DFT results

Calculations on a substitutional F impurity at the O site neighboring a substitutional F impurity at the O site in baddeleyite (ZrO2) with PBE0 yield a transition level above valence band (+2/+1) of 5.22 eV and a transition level above valence band (+1/0) of 5.43 eV. Calculations on OsTm3 (Pnma) with DFT (r2SCAN) yield an absorption of a small sphere in water (400 to 700 nm) of 14 μm²/μm³ and an absorption of a small sphere in water (700 to 1350 nm) of 6.0 μm²/μm³.